Calculated properties

r2SCAN+U predicts that MnS3O9 (space group No. 9) has a net moment per formula unit of 0.00 μB. r2SCAN+rVV10 predicts that La2Co2S5 (space group No. 12) has a net moment per formula unit of 0.00 μB. r2SCAN+rVV10 predicts that K7NaSe3 (space group P63mc) has a net moment per formula unit of 0.00 μB. r2SCAN+rVV10 gives Sr3PbSe4 (space group No. 129) a net moment per formula unit of 0.00 μB. rVV10 gives MoF5 (space group C2/m) a net moment per formula unit of 0.00 μB. HSE06+D3 predicts that NaCdCl3 (space group No. 166) has a net moment per formula unit of 0.00 μB. r2SCAN+rVV10 predicts that Ni5GeTe2 (space group No. 139) (remark: the magnetic order is undecided) has a net moment per formula unit of 0.00 μB. r²SCAN predicts that ZrNb2Al4 (space group No. 139) has a net moment per formula unit of 0.00 μB. r²SCAN predicts that Hf4C3O (space group Cmmm) has a net moment per formula unit of 0.00 μB. r2SCAN+U gives KCoF6 (space group R-3m) a net moment per formula unit of 0.00 μB. r²SCAN predicts that OsAs2Se (space group No. 14) has a net moment per formula unit of 0.00 μB. PBEsol predicts that Li2CoCrO4 (space group No. 12) has a net moment per formula unit of 0.00 μB. r2SCAN+rVV10 gives dicobalt silicide (Co2Si) (space group No. 225) (remark: other calculations of this phase find no net moment) a net moment per formula unit of 0.82 μB. PBEsol gives MnNi12Sb3 (space group No. 123) (remark: the magnetic order is undecided) a net moment per formula unit of 0.00 μB. r²SCAN gives α-manganese sulfide a net moment per formula unit of 0.00 μB. PBEsol predicts that BaHgPb (space group No. 194) has a net moment per formula unit of 0.00 μB. PBEsol gives antiperovskite Mn3GaC (space group Pm-3m) (remark: other calculations of this phase find no net moment) a net moment per formula unit of 3.90 μB. HSE06 gives BeAl3SiAs5 (space group P2) a net moment per formula unit of 0.00 μB. r²SCAN gives LiMgSbO4 (space group No. 82) a net moment per formula unit of 0.00 μB. r²SCAN predicts that LaCoIrGe2 (space group No. 119) has a net moment per formula unit of 0.00 μB. vdW-DF-cx predicts that Mn2Pd3Ni3 (space group No. 47) has a net moment per formula unit of 9.62 μB. r²SCAN predicts that La2ScSi (space group No. 139) (remark: the magnetic order is undecided) has a net moment per formula unit of 0.57 μB. r²SCAN gives RaFe2S4 (space group No. 87) a net moment per formula unit of 0.00 μB. r2SCAN+U gives double perovskite La2NiIrO6 a net moment per formula unit of 1.0 μB.